First-principles data

Task: estimate the r2SCAN result for Ti<sub>2</sub>WSi<sub>3</sub>C<sub>6</sub> (P3m1).
Answer: volume of the unit cell (12 atoms) 140.2 Å³ and volume per atom 11.68 Å³

Task: estimate the MACE-MPA-0+D3(BJ) (machine-learned potential) result for Al<sub>4</sub>Te<sub>4</sub>BrClI<sub>2</sub> (P1).
Answer: cell volume (12 atoms) 406.8 Å³

Q: What does r2SCAN+rVV10 give for Br3 Cl3 Gd1 K3 (R3, no. 146)?
A: The unit cell volume (hexagonal axes) is 1035 Å³ and the number of atoms in the cell is 30.

Q: What does PBEsol give for SrZrO3 (Cmcm)?
A: The volume of the unit cell is 550.2 Å³ and the number of atoms in the cell is 40.